We ran HSE06 on tetragonal EuAu5In (I-4m2) and found that its computed band-gap energy is 0.00 eV.

When VFe2 (Fd-3m) is calculated with PBEsol (remark: doubtful), the computed band-gap energy is 0.00 eV.

We ran HSE06 on tetragonal BaCa7Ti8O24 (I-4m2) and found that its computed band-gap energy is 3.76 eV.

We ran HSE06 on orthorhombic scandium monoselenide (Cmcm) and found that its computed band-gap energy is 0.00 eV.

When tetragonal Na5Co2S4Br (I4mm) is calculated with HSE06, the computed band-gap energy is 3.56 eV.

We ran r2SCAN on tetragonal Au4SnO4 (P42/n) and found that its computed band-gap energy is 0.17 eV.

We ran PBEsol on BaSnF6 (Fm-3m) (+1.6% biaxial strain in the (001) plane) and found that its computed band-gap energy is 5.69 eV.

When tetragonal LiBaTeF (P4/nmm) is calculated with r2SCAN, the computed band-gap energy is 3.08 eV.

We ran sX-LDA on Ba3SrCu4O8 (Cm) (+2% biaxial strain in the (010) plane) and found that its computed band-gap energy is 0.00 eV.

We ran G0W0 with spin-orbit coupling on rhombohedral Rb2Ba3Sr8Te12 (R-3m) and found that its computed band-gap energy is 2.79 eV.

When triclinic C20H20F6O4PS12 (P-1) is calculated with r²SCAN+rVV10, the computed band-gap energy is 0.00 eV.

We ran HSE06 on monoclinic Cs2NbSeS2 (C2/m) and found that its computed band-gap energy is 1.82 eV.

When Ni8In3GaTaTe8 (P63/mmc) is calculated with HSE06, the computed band-gap energy is 0.00 eV.

When Sn3Pb3SeSTe4 (P1) (2 + 2 superlattice) is calculated with PBEsol, the computed band-gap energy is 0.00 eV.

When FeWO4 (Pbcn) is calculated with HSE06, the computed band-gap energy is 2.00 eV.

When monoclinic Sr2GaUO6 (P21/c) is calculated with HSE06, the computed band-gap energy is 4.02 eV.

We ran r²SCAN0 on trigonal HfSn2ZrSe8 (P3m1) and found that its computed band-gap energy is 1.97 eV.

When monoclinic Cd31SnSe24S8 (Cm) is calculated with HSEsol, the computed band-gap energy is 0.93 eV.

We ran HSEsol on hexagonal Hf4InPtN2 (P-6m2) and found that its computed band-gap energy is 0.00 eV.

We ran HSE06 on monoclinic Sn2BiScSe2S3 (Cm) (+3.6% biaxial strain in the (001) plane, other dimensions held) and found that its computed band-gap energy is 1.08 eV.

When Ba2GeO2S2 (P21/m) is calculated with GW (G0W0@r²SCAN), the computed band-gap energy is 4.89 eV.

When orthorhombic potassium trisulfide (Cmc21) is calculated with r²SCAN+rVV10, the computed band-gap energy is 1.56 eV.

We ran HSE06 on Ba2U2O7 (Imma) and found that its computed band-gap energy is 3.50 eV.

We ran DD-RSH-CAM with spin-orbit coupling on monoclinic Cs8Zn3BeTi4O16 (Pm) and found that its computed band-gap energy is 7.19 eV.

When Na2ZrSeO6 (R-3) (+1% biaxial strain in the (0001) plane) is calculated with GLLB-SC, the computed band-gap energy is 3.93 eV.

When tetragonal aluminum arsenate (I-4) is calculated with HSE06, the computed band-gap energy is 6.61 eV.

When a (11-20)-oriented trigonal MgZn3Se3Te surface (P3m1) (4.1 Å film) is calculated with HISS, the computed band-gap energy is 4.03 eV.

When tetragonal BaAuZn2Si (I4mm) is calculated with AM05, the computed band-gap energy is 0.00 eV.

When monoclinic BiIn2LaTe6 (Cm) is calculated with HSE06+D3(BJ), the computed band-gap energy is 0.64 eV.

When high-barium disilicate is calculated with DD-r²SCANH with spin-orbit coupling, the computed band-gap energy is 8.75 eV.

When L12 TiPd3 is calculated with HSE12s, the computed band-gap energy is 0.00 eV.

We ran PBEsol on Sr2Mn3Bi2O2 (I4/mmm) (spins alternating (100) planes) and found that its computed band-gap energy is 0.00 eV.